CaLaPt4In2(11-20) surface [#187] (11.5 Å thin film) was studied in HISS, where its calculated bandgap equals 0.00 eV. Within r²SCAN+rVV10, Cs3YAc2S6 [C2/m] is found to have a density of states effective mass for electrons of 1.1 m₀, an effective density of states in the conduction band at room temperature of 3.1e+19 per cm³, an energy separation to the next conduction band of 0.44 eV, a m_h* of 2.3 m₀, a valence-band density-of-states effective mass of 4.9 m₀ and an effective density of states for holes at room temperature of 2.7e+20 per cm³. Within r²SCAN+rVV10, C2/m Gd3BiO3(001) on P63/mmc MoSe2(0001) is found to have a work per unit area to separate the interface into two free surfaces of 0.795 J/m² and a shortest interatomic distance across the interface of 2.97 angstrom. PtB(10-10) surface [#164] (outermost layer PtB, subsurface PtB) was studied in DFT (r2SCAN), where its surface energy equals 1.63 J/m². The Hf_{Si}–Na_{i} center in low quartz (SiO2) was studied in hybrid DFT (HSE06) (remark: the host may rearrange around Hf_Si–Na_i(-1)), where its transition level (+/−) above E_v equals 6.32 eV and its transition level (+/−) below E_c equals 1.46 eV. Within DFT (r2SCAN), the (001) surface of AgSiTeO6 [C2/c] (ending in half a plane of Ag over 3 O, from the bulk band edges) is found to have a surface IP of 6.82 eV. Within r²SCAN + SOC, Cr2CoIr [I4/mmm] is found to have a m_L(Cr) with spins along the a direction of 0.020 μ_B and a m_L(Co) with spins along the a direction of 0.067 μ_B. Within r²SCAN+rVV10, ikunolite (Bi4S3) is found to have a net magnetic moment μ of 0.00 Bohr magnetons per atom.